Computed values

tetragonal Tm4Na5Si4O16F (space group I-4) by DFT-r2SCAN (remark: 4f levels left out) -> E_above_hull 7 meV per atom, mass per unit volume 5.62 g/cc
InOAt (space group Pmmn) by DFT-HSE06 -> calculated energy band gap of an isolated layer 1.48 eV
tetragonal Ca2NiAl4Ge2 (calcium nickel aluminum germanide) (space group I4/mmm), (001) slab, nonmagnetic calculation by DFT-r2SCAN -> work function Φ 2.17 eV
tetragonal AgBS2(211) surface (space group I-42d) by DFT-r2SCAN -> surface energy per unit area 0.33 J m-2